DFT results

crystal, symmetry, theory, calculated density [g/cm^3], energy above the convex hull of competing phases [meV atom⁻¹], crystal binding energy relative to isolated atoms [eV/atom], D(EF) [per eV per atom]
Zr5Pb3, P63/mcm, r2SCAN, 9.47, -15, 4.98, 0.54